Simulation summary

## Al3BNP3 (Cm)
DFT-LDA results
remark: doubtful: it includes the strain energy of another functional's geometry
ΔH_f: -0.5 eV per atom

## Ru6Ta2B (Fm-3m)
anisotropic Eliashberg theory in PBEsol results
superconducting transition temperature from anisotropic Eliashberg theory: 2.1 K

## LaBiHfO6 (P312)
r2SCAN meta-GGA results
V/N: 15 Å³ per atom

## VYF7 (P2_1/c)
r2SCAN+U results
elastic constant C11: 96.0 GPa
elastic constant C12: 27.1 GPa
elastic constant C13: 42.9 GPa
elastic constant C22: 81.8 GPa
elastic constant C23: 41.4 GPa
elastic constant C33: 96.6 GPa

## MoGaInO6 (P4_2nm)
r2SCAN meta-GGA results
Pugh's ductility index (B/G): 2.45
longitudinal sound velocity v_L: 7.12 km/s
v_t: 3.66 km/s
average speed of sound: 4.10 km/s
θ_Debye: 545 K
minimum lattice thermal conductivity: 1.6 W/(m·K)

## GeSF2 (Pnna)
HSE06 hybrid DFT results
calculated smallest direct band-gap energy E_g,dir: 4.31 eV
calculated E_g^SOC: 4.31 eV

## Zn2Au2La3Ge4 (Immm)
r2SCAN meta-GGA results
La 5d partial density of states at the Fermi level per eV per La atom: 0.83
La 4f partial density of states at the Fermi level per eV per La atom: 0.078
Au 5d partial density of states at the Fermi level per eV per Au atom: 0.085
Zn 3d partial density of states at the Fermi level per eV per Zn atom: 0.012
Ge 4s partial density of states at the Fermi level per eV per Ge atom: 0.009
Ge 4p partial density of states at the Fermi level per eV per Ge atom: 0.20

## YLi3S3 (R-3)
r2SCAN meta-GGA results
G-modulus: 33 GPa
Young's modulus (Y): 80 GPa

## Ru4YSb12 (Im-3)
r2SCAN meta-GGA results
unscreened free-electron (Drude) plasma energy: 1.82 eV
lowest plasmon frequency: 16.61 eV
α_s (opaque sample): 51 %
luminous transmittance of a 10 nm thick film: 19 %
absorptive part ε_2 of the interband dielectric function averaged from 800 to 2500 nm: 13

## Al2GaKI8 (P-3)
r2SCAN+rVV10 results
convex hull distance ΔE_hull: 30 meV/atom
cohesive energy: 2.76 eV per atom
mass per unit volume: 3.93 g/cm3
formation energy with SOC: -0.818 eV per atom

## Cr2Ag2AsS6 (C2/m)
r2SCAN shifted to the HSE06 gap results
calculated energy difference ΔE (absorption onset minus band gap): 0.29 eV
absorption threshold for vertical transitions at α = 10 μm⁻¹: 2.24 eV
α at 589 nm (direct transitions only): 6.1 per μm
ideal solar cell efficiency η (thickness L = 0.5 μm, direct absorption): 18.4 %

## In4AlNSb4 (R3m)
vdW-DF-cx results
near-Fermi-level density of states (DOS, window half-width ≈ 0.2 eV): 0.187 states/eV per atom

## InCu7 (Fm-3m)
HSE06 hybrid DFT results
V/N: 13 Å³ per atom

## alpha-quartz SiO2, F–F complex (FO–FO)
r2SCAN meta-GGA results
(0/+2) charge transition level above the VBM: 2.51 eV
(-2/0) charge transition level above the VBM: 6.22 eV

## In4Sc4Y5 (I4/m)
r2SCAN meta-GGA results
Y 4d partial density of states at the Fermi level per eV per Y atom: 0.66
Sc 3d partial density of states at the Fermi level per eV per Sc atom: 0.94
In 5s partial density of states at the Fermi level per eV per In atom: 0.011
In 5p partial density of states at the Fermi level per eV per In atom: 0.33

## rhombohedral Al2O3 (01-12) grown on HfO2 (001) (Pbca)
r2SCAN+rVV10 results
work of separation W_sep: 3.09 J m⁻²
shortest interatomic distance across the interface: 1.77 Å
interface dipole potential: -1.19 eV